r2SCAN+rVV10 shifted to the HSE06 gap gives Cs3PuS3 (space group P-1) a calculated absorption threshold measured from the band-gap energy of 0.08 eV, a direct optical absorption onset E<sub>onset</sub> at 10 μm⁻¹ of 4.31 eV, an absorption coefficient at 589 nm from direct transitions of 0.00 per μm and an ideal solar cell efficiency for a 0.5 μm thick absorber with direct absorption only of 7.7 %. r2SCAN+rVV10 shifted to the HSE06 gap gives CsPuSSe (space group R3m) a calculated absorption threshold measured from the band-gap energy of 0.61 eV, a direct optical absorption onset E<sub>onset</sub> at 10 μm⁻¹ of 2.56 eV, an absorption coefficient at 589 nm from direct transitions of 0.00 per μm and an ideal solar cell efficiency for a 0.5 μm thick absorber with direct absorption only of 10.8 %. r2SCAN+rVV10 shifted to the HSE06 gap predicts that barium lanthanum silver telluride (BaLaAgTe<sub>3</sub>) (space group P2<sub>1</sub>/m) has a calculated absorption threshold measured from the band-gap energy of 0.81 eV, a direct optical absorption onset E<sub>onset</sub> at 10 μm⁻¹ of 2.74 eV, an absorption coefficient at 589 nm from direct transitions of 0.88 per μm and an ideal solar cell efficiency for a 0.5 μm thick absorber with direct absorption only of 14.2 %. r2SCAN+rVV10 shifted to the HSE06 gap gives Br<sub>2</sub>CsGeI (space group P4/mmm) a calculated absorption threshold measured from the band-gap energy of 0.13 eV, a direct optical absorption onset E<sub>onset</sub> at 10 μm⁻¹ of 1.73 eV, an absorption coefficient at 589 nm from direct transitions of 21 per μm and an ideal solar cell efficiency for a 0.5 μm thick absorber with direct absorption only of 20.7 %. r2SCAN shifted to the HSE06 gap gives potassium thallium indium oxide (K<sub>3</sub>Tl<sub>2</sub>InO<sub>6</sub>) (space group C2/m) a calculated absorption threshold measured from the band-gap energy of 0.59 eV, a direct optical absorption onset E<sub>onset</sub> at 10 μm⁻¹ of 3.56 eV, an absorption coefficient at 589 nm from direct transitions of 0.00 per μm and an ideal solar cell efficiency for a 0.5 μm thick absorber with direct absorption only of 5.3 %. r2SCAN shifted to the HSE06 gap + SOC gives Na3AlBi2 (space group Ibam, No. 72) a calculated absorption threshold measured from the band-gap energy of 0.37 eV, a direct optical absorption onset E<sub>onset</sub> at 10 μm⁻¹ of 1.35 eV, an absorption coefficient at 589 nm from direct transitions of 31 per μm and an ideal solar cell efficiency for a 0.5 μm thick absorber with direct absorption only of 1.3 %. r2SCAN shifted to the HSE06 gap predicts that strontium aluminum osmium oxide (SrAlOsO<sub>5</sub>) (space group C2/c) has a calculated absorption threshold measured from the band-gap energy of 0.20 eV, a direct optical absorption onset E<sub>onset</sub> at 10 μm⁻¹ of 2.72 eV, an absorption coefficient at 589 nm from direct transitions of 0.00 per μm and an ideal solar cell efficiency for a 0.5 μm thick absorber with direct absorption only of 8.0 %. r2SCAN shifted to the HSE06 gap predicts that MnCm<sub>6</sub>Si<sub>2</sub>S<sub>14</sub> (space group P3) has a calculated absorption threshold measured from the band-gap energy of 0.08 eV, a direct optical absorption onset E<sub>onset</sub> at 10 μm⁻¹ of 3.11 eV, an absorption coefficient at 589 nm from direct transitions of 0.00 per μm and an ideal solar cell efficiency for a 0.5 μm thick absorber with direct absorption only of 8.6 %. r2SCAN+U shifted to the HSE06 gap predicts that lithium lead manganese oxide (LiPbMnO<sub>4</sub>) (space group Imma) has a calculated absorption threshold measured from the band-gap energy of 0.87 eV, a direct optical absorption onset E<sub>onset</sub> at 10 μm⁻¹ of 4.09 eV, an absorption coefficient at 589 nm from direct transitions of 0.025 per μm and an ideal solar cell efficiency for a 0.5 μm thick absorber with direct absorption only of 6.2 %. r2SCAN+rVV10 shifted to the HSE06 gap gives Br<sub>4</sub>Cl<sub>3</sub>Ta<sub>3</sub>Te (space group P3m1) a calculated absorption threshold measured from the band-gap energy of 0.00 eV, a direct optical absorption onset E<sub>onset</sub> at 10 μm⁻¹ of 1.91 eV, an absorption coefficient at 589 nm from direct transitions of 4.7 per μm and an ideal solar cell efficiency for a 0.5 μm thick absorber with direct absorption only of 26.8 %. r2SCAN+rVV10 shifted to the HSE06 gap gives barium calcium zinc antimonide (BaCaZnSb<sub>2</sub>) (space group Cmc2<sub>1</sub>) a calculated absorption threshold measured from the band-gap energy of 0.35 eV, a direct optical absorption onset E<sub>onset</sub> at 10 μm⁻¹ of 2.06 eV, an absorption coefficient at 589 nm from direct transitions of 12 per μm and an ideal solar cell efficiency for a 0.5 μm thick absorber with direct absorption only of 11.9 %. r2SCAN shifted to the HSE06 gap predicts that Cu<sub>2</sub>SSe<sub>2</sub>Zr (space group C2/m) has a calculated absorption threshold measured from the band-gap energy of 0.34 eV, a direct optical absorption onset E<sub>onset</sub> at 10 μm⁻¹ of 2.06 eV, an absorption coefficient at 589 nm from direct transitions of 11 per μm and an ideal solar cell efficiency for a 0.5 μm thick absorber with direct absorption only of 22.8 %.